{"formula": "(001) Ca4 Cu3 Pt1 surface", "sg": "Pmm2, no. 25", "xc": "r²SCAN", "remark": "on the first side of (001), nearest to Cu", "CO2 dissociation barrier relative to the adsorbed molecule at the r2SCAN level [eV]": 1.08, "final-state energy for CO2 dissociation onto adjacent sites (r2SCAN) [eV]": -2.03, "transition-state energy E_TS for dissociative adsorption of CO2 (r²SCAN) [eV]": -1.30}
{"formula": "CrAg3Te4", "sg": "Imm2", "xc": "PET-OMat-S (machine-learned potential)", "enthalpy of formation [eV/atom]": 0.0}